DFT results

r2SCAN with HSE06 band edges run on Cd–c-BN(110) interface (remark: this method failed its lab check) finished: Schottky barrier height for electrons = 1.57 eV, Schottky barrier height for holes = 4.21 eV
r2SCAN with HSE06 band edges run on ZrGe2–InGaP2(110) interface (remark: this method failed a lab check: a barrier's change between two contacts on one III–V crystal; this method failed a lab check: a barrier's change between two nitrides or other such compounds on Si or Ge) finished: Schottky barrier height for electrons = 0.59 eV, Schottky barrier height for holes = 1.14 eV
r2SCAN+rVV10 with HSE06 band edges run on LaMg(100) contact to TiO2(100) (P4_2/mnm) (remark: this method failed a lab check: a barrier's change between two metals on one substrate) finished: Schottky barrier height for electrons = 0.463 eV, Schottky barrier height for holes = 2.91 eV
r2SCAN+rVV10 with HSE06 band edges run on ZrTe(10-11) contact to Cu2O(110) (remark: this method failed a lab check: a barrier's change between two metals on one substrate) finished: Schottky barrier height for electrons = 0.630 eV, Schottky barrier height for holes = 1.32 eV
r2SCAN+rVV10 with HSE06 band edges run on Co2Si(001) contact to YOF(0001), fit 2 (remark: this method failed a lab check: a barrier's change between two metals on one substrate) finished: Schottky barrier height for electrons = 3.06 eV, Schottky barrier height for holes = 3.60 eV
r2SCAN+rVV10 with HSE06 band edges run on Au(111) contact to Y2O3(110) (remark: this method failed a lab check: a barrier's change between two metals on one substrate) finished: Schottky barrier height for electrons = 3.27 eV, Schottky barrier height for holes = 2.41 eV
r2SCAN+rVV10 with HSE06 band edges run on 1L SnO contacted by Ti(10-10) (remark: the sheet didn't stay whole; this method failed a lab check: a barrier's change between two contacts, against spectra) finished: Schottky barrier height for electrons = 2.02 eV, Schottky barrier height for holes = 1.97 eV
r2SCAN with HSE06 band edges run on C49-TiSi2 on Si(001), with segregated Zr (remark: this method failed its lab check) finished: Schottky barrier height for electrons = 0.53 eV, Schottky barrier height for holes = 0.59 eV
r2SCAN+rVV10 with HSE06 band edges run on SiTe2(0001) contact to triclinic HfZrO4(101) [baddeleyite (-101)], fit 3 (remark: this method failed a lab check: a barrier's change between two metals on one substrate) finished: Schottky barrier height for electrons = 2.50 eV, Schottky barrier height for holes = 2.86 eV
r2SCAN+rVV10 with HSE06 band edges run on 1L SnS2 contacted by Os(0001) (remark: the sheet didn't stay whole; this method failed a lab check: a barrier's change between two contacts, against spectra) finished: Schottky barrier height for electrons = 0.722 eV, Schottky barrier height for holes = 1.741 eV
r2SCAN+rVV10 with HSE06 band edges run on Ti5Se4(100) contact to AlGaN2(010) [wurtzite (10-10)] (remark: this method failed a lab check: a barrier's change between two metals on one substrate) finished: Schottky barrier height for electrons = 2.13 eV, Schottky barrier height for holes = 2.26 eV
r2SCAN+rVV10 with HSE06 band edges run on Fm-3m Co(100) on Amm2 BaTiO3(100) (remark: this method failed a lab check: a barrier's change between two metals on one substrate) finished: Schottky barrier height for electrons = 0.55 eV, Schottky barrier height for holes = 2.96 eV